Simulation summary

AgCu2TaSe4 [P-42m], Ta on Cu's site
functional: r2SCAN+rVV10 with HSE06 band edges
0–0 transition energy for electron capture starting from charge state +1: 1.28 eV
relaxation energy for electron capture in charge state +1: 0.03 eV
luminescence band maximum for radiative capture of an electron by the defect with charge +1: 1.25 eV
300 K emission peak width (FWHM) for capture of a CBM electron by the +1 charge state: 0.09 eV

As2 Ba1 Pd2 Y1 [P-3m1, #164]
functional: DFT (r2SCAN)
average interband dielectric loss factor ε″ over the 800–2500 nm band: 10

La3Cu7Si4 [C2/m]
functional: DFT (r2SCAN)
unscreened plasma energy of the conduction electrons: 2.68 eV
smallest principal value of unscreened ħω_p: 1.97 eV
energy of the lowest plasmon mode: 14.37 eV
fraction of incident sunlight absorbed by an opaque specimen: 45 %
visible transmittance T_vis at a film thickness of 10 nm: 25 %
hyperbolic spectral bandwidth Δ(ħω): 0.00 eV

Li8 N2 Se1 [I41md, #109], Ce on the Li site, Wyckoff position 4a (0, 0, 0.42)
functional: r2SCAN with HSE06 band edges
0–0 transition energy for electron capture starting from charge state +3: 1.57 eV
relaxation energy for electron capture in charge state +3: 1.26 eV

Mo1 O12 Y6 [R-3, #148], uniaxial strain ∥ [11-20]: +3%, transverse dimensions constant
functional: r2SCAN+D3(BJ)
ε_∞ (isotropic average): 4.434
long-wavelength refractive index n_∞ averaged over polarisation directions: 2.106

O3 Sr1 Ti1 [P4mm, #99]
functional: DFT (r2SCAN)
percentage lattice strain Δa/a at 1% volume dilatation: 0.25
per cent change in c-axis length for a unit-cell volume change of 1 per cent: 0.50

Ca1 Si1 Zn1 [Pnma, #62]
functional: hybrid DFT (HSE06)
computed VBM–CBM gap: 0.00 eV

SrBiO3(10-1) (P21/c) contacted by Sn(110) (I41/amd)
functional: r2SCAN+rVV10 with HSE06 band edges
remark: this method failed a lab check: a barrier's change between two metals on one substrate
n-type SBH: 0.202 eV
p-type SBH: 0.888 eV